DFT results

1. tetragonal Zn5TeSe4 (No. 119): r2SCAN vib. entropy (50 K) 50 J/(mol K), vib. entropy (100 K) 139 J/(mol K), vib. entropy (200 K) 278 J/(mol K), vib. entropy (298 K) 371 J/(mol K), vib. entropy (600 K) 540 J/(mol K), vib. entropy (1000 K) 667 J/(mol K)
2. non-crystalline 24.2Ga2O3-42.2SnO2-33.5ZnO (mol%): r2SCAN+rVV10 (remark: a learned potential made the glass) lattice vibrational entropy at room temperature 2.42 k_B per atom, phonon zero-point energy 67.3 meV per atom